Calculated properties

At the PBEsol+DMFT level, IrMn (P4/mmm) (+0.5% biaxial strain in the (001) plane) shows an electronic heat capacity coefficient of 24.92 mJ/(mol K²). At the DFT-r2SCAN level, Ag3Zn2Al2 (P-1) shows a convex hull distance ΔE_hull of 30 meV per atom, a crystal binding energy relative to isolated atoms of 2.69 eV/atom, a density of states at the Fermi level of 0.27 per eV per atom, an unrenormalized Sommerfeld coefficient γ0 of 4.41 mJ/(mol K²) and a mass per unit volume of 7.57 g/cm^3. At the DFT-r2SCAN level, LaCuSi3 (Cmmm) shows a convex hull distance ΔE_hull of 82 meV per atom, a crystal binding energy relative to isolated atoms of 4.81 eV/atom, a density of states at the Fermi level of 0.22 per eV per atom, an unrenormalized Sommerfeld coefficient γ0 of 2.65 mJ/(mol K²) and a mass per unit volume of 5.15 g/cm^3. At the r2SCAN+rVV10 level, amorphous In38Sn36Al18Hf8 oxide (remark: a learned potential made the glass) shows a S_vib(300 K) of 2.33 k_B per atom and a zero-point vibrational energy (ZPVE) of 69.4 meV per atom. According to DFT-r2SCAN, Sc3Rh2Zn (P4/mmm) has a convex hull distance ΔE_hull of 5 meV per atom, a crystal binding energy relative to isolated atoms of 4.92 eV/atom, a density of states at the Fermi level of 0.41 per eV per atom, an unrenormalized Sommerfeld coefficient γ0 of 5.76 mJ/(mol K²) and a mass per unit volume of 6.53 g/cm^3. According to DFT-r2SCAN, PdAg2Ga8 (C2/m) has a convex hull distance ΔE_hull of 74 meV per atom, a crystal binding energy relative to isolated atoms of 3.02 eV/atom, a density of states at the Fermi level of 0.33 per eV per atom, an unrenormalized Sommerfeld coefficient γ0 of 8.5 mJ/(mol K²) and a mass per unit volume of 7.46 g/cm^3. According to PBEsol+DMFT, IrCo2Cu2Al (Imm2) has an electronic heat capacity coefficient of 72.00 mJ/(mol K²). According to DFT-r2SCAN, Ho2O2S (P-3m1) has a phonon entropy at 50 K of 9.0 J/(mol K), a phonon entropy at 100 K of 33.0 J/(mol K), a phonon entropy at 200 K of 82.0 J/(mol K), a phonon entropy at 298 K of 120.5 J/(mol K), a phonon entropy at 600 K of 200.0 J/(mol K) and a phonon entropy at 1000 K of 262.0 J/(mol K). According to PBEsol+DMFT, Ti2AuB2 (Cmmm) has an electronic heat capacity coefficient of 4.620 mJ/(mol K²). At the r2SCAN+rVV10 level, La6AlSb2 (P-62m) shows a convex hull distance ΔE_hull of 22 meV per atom, a crystal binding energy relative to isolated atoms of 4.67 eV/atom, a density of states at the Fermi level of 0.51 per eV per atom, an unrenormalized Sommerfeld coefficient γ0 of 10.89 mJ/(mol K²), a mass per unit volume of 6.11 g/cm^3 and an E_form (SOC) of -0.818 eV/atom. At the PBEsol+DMFT level, Ni2Ag3 (Immm) (constrained to the Ni2Cu3 lattice) shows an electronic heat capacity coefficient of 9.915 mJ/(mol K²). At the DFT-r2SCAN level, CaBiGaB2O7 (Cmm2) shows a phonon entropy at 50 K of 14 J/(mol K), a phonon entropy at 100 K of 50 J/(mol K), a phonon entropy at 200 K of 128 J/(mol K), a phonon entropy at 298 K of 198 J/(mol K), a phonon entropy at 600 K of 361 J/(mol K) and a phonon entropy at 1000 K of 502 J/(mol K). According to PBEsol+DMFT, the (100) surface of Ni5In (Cmmm) (3.6 Å film) has an electronic heat capacity coefficient of 189.24 mJ/(mol K²). At the DFT-r2SCAN level, EuIrSiN (P4/nmm) shows a convex hull distance ΔE_hull of 0.0 meV per atom, a crystal binding energy relative to isolated atoms of 5.94 eV/atom, a density of states at the Fermi level of 0.64 per eV per atom, an unrenormalized Sommerfeld coefficient γ0 of 6.04 mJ/(mol K²), a mass per unit volume of 9.91 g/cm^3 and an E_form (SOC) of -1.248 eV/atom. According to DFT-r2SCAN, YRh2Zn3 (P6/mmm) has a convex hull distance ΔE_hull of 0.0 meV per atom, a crystal binding energy relative to isolated atoms of 3.83 eV/atom, a density of states at the Fermi level of 0.49 per eV per atom, an unrenormalized Sommerfeld coefficient γ0 of 6.90 mJ/(mol K²) and a mass per unit volume of 8.23 g/cm^3. At the PBEsol+DMFT level, an IrRh8(001) slab (I4/mmm) (5.7 Å thick film) shows an electronic heat capacity coefficient of 38.043 mJ/(mol K²). According to DFT-r2SCAN, LaAu3In4 (P4/mmm) has a convex hull distance ΔE_hull of 2 meV per atom, a crystal binding energy relative to isolated atoms of 3.53 eV/atom, a density of states at the Fermi level of 0.42 per eV per atom, an unrenormalized Sommerfeld coefficient γ0 of 8.00 mJ/(mol K²), a mass per unit volume of 10.35 g/cm^3 and an E_form (SOC) of -0.576 eV/atom. At the r2SCAN+rVV10 level, amorphous Si60Ba40 oxide (remark: a learned potential made the glass) shows a S_vib(300 K) of 2.44 k_B per atom and a zero-point vibrational energy (ZPVE) of 83.7 meV per atom. At the DFT-r2SCAN level, CuRu2(P2O7)2 (P-1) shows a heat capacity Cv at 50 K of 50 J/(mol K), a heat capacity Cv at 100 K of 132 J/(mol K), a heat capacity Cv at 200 K of 256 J/(mol K), a heat capacity Cv at 298 K of 336 J/(mol K), a heat capacity Cv at 600 K of 452 J/(mol K) and a heat capacity Cv at 1000 K of 494 J/(mol K). At the r2SCAN, harmonic, at constant volume level, NaF (Pm-3m) shows a harmonic heat capacity CV at 298 K (r2SCAN) of 45.4 J/(mol K). When NaF (Fm-3m) is measured, the heat capacity is 46.8 J/(mol K) (298 K). According to DFT-r2SCAN, ZrCoNiAl (F-43m) has a convex hull distance ΔE_hull of 1 meV per atom, a crystal binding energy relative to isolated atoms of 5.24 eV/atom, a density of states at the Fermi level of 0.18 per eV per atom, an unrenormalized Sommerfeld coefficient γ0 of 1.68 mJ/(mol K²) and a mass per unit volume of 6.89 g/cm^3. At the PBEsol+DMFT level, YRh3Al2 (P6/mmm) shows an electronic heat capacity coefficient of 7.464 mJ/(mol K²). According to DFT-r2SCAN, Pd6Cu2Al (Fmmm) has a convex hull distance ΔE_hull of 0.0 meV per atom, a crystal binding energy relative to isolated atoms of 4.37 eV/atom, a density of states at the Fermi level of 0.39 per eV per atom, an unrenormalized Sommerfeld coefficient γ0 of 8.37 mJ/(mol K²) and a mass per unit volume of 10.5 g/cm^3. At the DFT-r2SCAN level, lonsdaleite (carbon) (C) shows a direction-averaged CLTE at 300 K of 1.035 ppm/K, a Grüneisen constant γ at 300 K of 0.781, a Cp(300 K) of 6.129 J/(mol K) and an entropy at 298.15 K of 2.320 J/(mol K). In the lab, C (diamond, Fd-3m) shows a Grüneisen parameter of 1.1 (derived from expansion, compressibility and heat capacity). In the lab, C (phase not stated) shows a linear thermal expansion coefficient of 1 10⁻⁶/K, a heat capacity of 8.52 J/(mol K) (298 K) and a standard entropy of 5.74 J/(mol K) (element's reference state). According to DFT-r2SCAN, Pd5AuZn4 (P4/mmm) has a convex hull distance ΔE_hull of 2 meV per atom, a crystal binding energy relative to isolated atoms of 3.50 eV/atom, a density of states at the Fermi level of 0.23 per eV per atom, an unrenormalized Sommerfeld coefficient γ0 of 5.4 mJ/(mol K²), a mass per unit volume of 11.45 g/cm^3 and an E_form (SOC) of -0.518 eV/atom. At the DFT-r2SCAN level, WMoAl2 (P4mm) shows a convex hull distance ΔE_hull of 85 meV per atom, a crystal binding energy relative to isolated atoms of 5.38 eV/atom, a density of states at the Fermi level of 0.39 per eV per atom, an unrenormalized Sommerfeld coefficient γ0 of 3.68 mJ/(mol K²), a mass per unit volume of 9.07 g/cm^3 and an E_form (SOC) of -0.173 eV/atom. According to DFT-r2SCAN, Sc2NiPt3Si4 (P-4m2) has a convex hull distance ΔE_hull of 31 meV per atom, a crystal binding energy relative to isolated atoms of 5.82 eV/atom, a density of states at the Fermi level of 0.46 per eV per atom, an unrenormalized Sommerfeld coefficient γ0 of 10.8 mJ/(mol K²), a mass per unit volume of 9.00 g/cm^3 and an E_form (SOC) of -0.976 eV/atom. According to PBEsol+DMFT, Zr5FeZn4 (P4/mmm) has an electronic heat capacity coefficient of 19.41 mJ/(mol K²). According to PBEsol+DMFT, CoPd (P-6m2) has an electronic heat capacity coefficient of 75.80 mJ/(mol K²). At the PBEsol+DMFT level, hcp Ru (P63/mmc) shows an electronic heat capacity coefficient of 2.218 mJ/(mol K²). As measured, it has a Sommerfeld coefficient of 2.8 mJ/(mol K²) (A3). At the PBEsol+DMFT level, the (010) surface of NiSnSb (Pmn21) (10.9 Å film) shows an electronic heat capacity coefficient of 6.243 mJ/(mol K²). According to DFT-r2SCAN, SrAg3As2 (C2/m) has a convex hull distance ΔE_hull of 29 meV per atom, a crystal binding energy relative to isolated atoms of 3.14 eV/atom, a density of states at the Fermi level of 0.22 per eV per atom, an unrenormalized Sommerfeld coefficient γ0 of 3.18 mJ/(mol K²) and a mass per unit volume of 7.22 g/cm^3.